Simulation summary

| formula | symmetry | functional | remark | result |
|---|---|---|---|---|
| Ag2BeSnS4 | I-42m | HSE06 + spin-orbit coupling | - | ni(900 K) 9e+15 cm^-3 |
| Ag2Sc2HfS6 | P-31m | HSE06 + spin-orbit coupling | - | ni(900 K) 2.1e+15 cm^-3 |
| YIrGe2 | Immm | r2SCAN + spin-orbit coupling | The undoped crystal's own electrons and holes change the coefficient by 10 μV/K or more up to 10²¹ per cm³ at 300 K, up to 10²¹ at 600 K and up to 10²¹ at 900 K, and the second set's often at heavier doping and lower temperature too. Those values, of which some even have their sign reversed, hang on the overlap, and on giving electrons and holes the same relaxation time. HSE06 gives these bands no gap | ni(300 K) 4.3e+21 cm^-3; ni(600 K) 4.2e+21 cm^-3; ni(900 K) 4.3e+21 cm^-3 |
| Na2CuAs | Cmcm | r2SCAN + spin-orbit coupling | The undoped crystal's own electrons and holes change the coefficient by 10 μV/K or more up to 10¹⁹ per cm³ at 900 K, and the second set's often at heavier doping and lower temperature too. Those values hang on the gap, and on giving electrons and holes the same relaxation time. r2SCAN usually makes a gap too narrow. HSE06 gives these bands a gap of 1.27 eV | ni(600 K) 1.7e+16 cm^-3; ni(900 K) 6.1e+17 cm^-3 |
| nevskite (BiSe) | P-3m1 | r2SCAN + spin-orbit coupling | The undoped crystal's own electrons and holes change the coefficient by 10 μV/K or more up to 10²⁰ per cm³ at 300 K, up to 10²⁰ at 600 K and up to 10²¹ at 900 K, and the second set's often at heavier doping and lower temperature too. Those values, of which some even have their sign reversed, hang on the overlap, and on giving electrons and holes the same relaxation time. r2SCAN can close a real gap. HSE06 gives these bands no gap | ni(300 K) 3.8e+19 cm^-3; ni(600 K) 9.5e+19 cm^-3; ni(900 K) 1.6e+20 cm^-3 |
| Sr2Ca2Bi2S | I4/mmm | r2SCAN + spin-orbit coupling | The undoped crystal's own electrons and holes change the coefficient by 10 μV/K or more up to 10¹⁸ per cm³ at 900 K, and the second set's often at heavier doping and lower temperature too. Those values hang on the gap, and on giving electrons and holes the same relaxation time. r2SCAN usually makes a gap too narrow | ni(300 K) 1.4e+13 cm^-3; ni(600 K) 3e+16 cm^-3; ni(900 K) 5.9e+17 cm^-3 |
| Bi2MgS4 | C2/m | r2SCAN + spin-orbit coupling | - | ni(900 K) 3.8e+16 cm^-3 |
| CsCl-type TiBe | - | r2SCAN + spin-orbit coupling | The undoped crystal's own electrons and holes change the coefficient by 10 μV/K or more up to 10²¹ per cm³ at 300 K, up to 10²¹ at 600 K and up to 10²¹ at 900 K, and the second set's often at heavier doping and lower temperature too. Those values hang on the overlap, and on giving electrons and holes the same relaxation time. HSE06 gives these bands no gap | ni(300 K) 9.9e+20 cm^-3; ni(600 K) 1.2e+21 cm^-3; ni(900 K) 1.5e+21 cm^-3 |
| SeS | C2 | r2SCAN + spin-orbit coupling | - | ni(900 K) 8.5e+15 cm^-3 |
| BaSrAs2 | P-62m | HSE06 + spin-orbit coupling | - | ni(600 K) 1.4e+16 cm^-3; ni(900 K) 5.1e+17 cm^-3 |
| HoNiBi | F-43m | r2SCAN + spin-orbit coupling | The undoped crystal's own electrons and holes change the coefficient by 10 μV/K or more up to 10¹⁸ per cm³ at 300 K, up to 10¹⁹ at 600 K and up to 10²⁰ at 900 K, and the second set's often at heavier doping and lower temperature too. Those values, of which some even have their sign reversed, hang on the gap, and on giving electrons and holes the same relaxation time. In the DFT code and without spin-orbit coupling, HSE06 gives these bands a gap of 0.30 eV | ni(300 K) 3.9e+17 cm^-3; ni(600 K) 1e+19 cm^-3; ni(900 K) 3.8e+19 cm^-3 |
| ZrGeTeSe3 | Cmc21 | r2SCAN + spin-orbit coupling | The undoped crystal's own electrons and holes change the coefficient by 10 μV/K or more up to 10¹⁸ per cm³ at 600 K and up to 10¹⁹ at 900 K, and the second set's often at heavier doping and lower temperature too. Those values hang on the gap, and on giving electrons and holes the same relaxation time. r2SCAN usually makes a gap too narrow. HSE06 gives these bands a gap of 0.86 eV | ni(300 K) 3.7e+14 cm^-3; ni(600 K) 2.5e+17 cm^-3; ni(900 K) 3.1e+18 cm^-3 |